Simulation summary

Q: What does r²SCAN+rVV10 shifted to the HSE06 gap give for K$_2$Ba$_3$Cu$_2$Sb$_2$S$_{10}$ in No. 12?
A: The refractive index at long wavelengths is 2.40, the electronic permittivity is 5.76, the refractive index at 589 nm is 2.61, the birefringence at long wavelengths is 0.258, the birefringence at 589 nm is 0.313 and the onset of direct absorption at 1 per μm is 2.33 eV.

Q: What does r²SCAN shifted to the HSE06 gap give for corundum-type Tm$_2$S$_3$?
A: The refractive index at long wavelengths is 2.34, the electronic permittivity is 5.48, the refractive index at 589 nm is 2.46, the birefringence at long wavelengths is 0.027, the birefringence at 589 nm is 0.031 and the Abbe number is 15.